Computed values

r2SCAN+rVV10 with HSE06 band edges predicts that P6/mmm VB2(10-11) on P-3m1 SrMg2N2(0001) (remark: this method failed a lab check: a barrier's change between two metals on one substrate) has a barrier height Φ_Bn of 2.25 eV and a barrier height Φ_Bp of 0.70 eV.
SOGGA predicts that a (100)-oriented Y₄Al₂O surface in #139 (9.1 Å thick layer) (remark: doubtful: it includes the strain energy of another functional's geometry) has a γ_surf of 1.23 J m⁻².
r2SCAN predicts that ZnGa2S4 in P-42m has an average LO phonon energy of 38 meV.
r2SCAN predicts that Li₄CrOsO₆ in #5 has a lowest magnon velocity of 5.0 km s⁻¹.